Calculations on tetragonal AuBaSb [I4$_1$md, no. 109] with r2SCAN+rVV10 yield a sunlight absorbed by an opaque piece of 56 %, a daylight through a 10 nm film of 31 %, a width of hyperbolic range of 0.00 eV and a mean interband ε2 from 800 to 2500 nm of 8.1.
With r2SCAN meta-GGA, we obtain for hexagonal EuHPZn [P6$_3$mc, no. 186] a sunlight absorbed by an opaque piece of 73 %, a daylight through a 10 nm film of 67 %, a width of hyperbolic range of 0.00 eV and a mean interband ε2 from 800 to 2500 nm of 6.5.
With r2SCAN meta-GGA, we obtain for tetragonal Ge$_4$In$_2$Rh$_4$Sr [I$\bar{4}$2m, no. 121] a sunlight absorbed by an opaque piece of 50 %, a daylight through a 10 nm film of 17 %, a width of hyperbolic range of 0.00 eV and a mean interband ε2 from 800 to 2500 nm of 14.
Calculations on trigonal Mo$_2$S$_2$Se$_4$Ti [P3m1, no. 156] with r2SCAN+rVV10 yield a sunlight absorbed by an opaque piece of 63 %, a daylight through a 10 nm film of 36 %, a width of hyperbolic range of 0.00 eV and a mean interband ε2 from 800 to 2500 nm of 1.2.
With r2SCAN meta-GGA, we obtain for tetragonal Nb$_2$RuSi$_2$ [P4/mbm, no. 127] a sunlight absorbed by an opaque piece of 46 %, a daylight through a 10 nm film of 16 %, a width of hyperbolic range of 0.00 eV and a mean interband ε2 from 800 to 2500 nm of 31.
Calculations on hexagonal francium phosphide (Fr$_3$P) [P6$_3$/mmc, no. 194] with r2SCAN+rVV10 yield a sunlight absorbed by an opaque piece of 73 %, a daylight through a 10 nm film of 55 %, a width of hyperbolic range of 0.00 eV and a mean interband ε2 from 800 to 2500 nm of 5.1.
With r2SCAN meta-GGA, we obtain for BaSrCu2As2 [P-3m1] a sunlight absorbed by an opaque piece of 62 %, a daylight through a 10 nm film of 30 %, a width of hyperbolic range of 0.00 eV and a mean interband ε2 from 800 to 2500 nm of 1.3.
With r2SCAN+U+rVV10, we obtain for monoclinic Cl$_5$CuPt [C2/c, no. 15] a sunlight absorbed by an opaque piece of 74 %, a daylight through a 10 nm film of 54 %, a width of hyperbolic range of 0.00 eV and a mean interband ε2 from 800 to 2500 nm of 4.6.